Ba2Cu3P4 in Ibam; r2SCAN; Ba 5d projected DOS at the Fermi level (states/eV per Ba atom) 0.12; Cu 3d projected DOS at the Fermi level (states/eV per Cu atom) 0.17; P 3p projected DOS at the Fermi level (states/eV per P atom) 0.38
tetragonal Zr2AuGa intermetallic in P4/mmm, No. 123; r2SCAN; Zr 4d projected DOS at the Fermi level (states/eV per Zr atom) 1.39; Au 5d projected DOS at the Fermi level (states/eV per Au atom) 0.21; Ga 4s projected DOS at the Fermi level (states/eV per Ga atom) 0.015; Ga 4p projected DOS at the Fermi level (states/eV per Ga atom) 0.34